First-principles data

We ran RPBE on EuMg$_2$Sb$_2$ in P$\bar{3}$m1, no. 164 and found that its conventional cell volume (Z = 1) is 154.2 Å³.

When calcite-type sodium nitrate is calculated with MACE-MPA-0 (machine-learned potential), the conventional cell volume (hexagonal axes) is 398.6 Å³, the number of formula units Z is 6 and the volume per atom is 13.29 Å³.

We ran PET-OMat-S (machine-learned potential) on InGaAl2N4 in P-4m2 and found that its conventional cell volume is 97.03 Å³ and its number of formula units Z is 1.

We ran rVV10 on TiMoS$_2$Se$_2$ in P3m1, no. 156 and found that its conventional cell volume is 123.1 Å³ and its number of atoms in the cell is 6.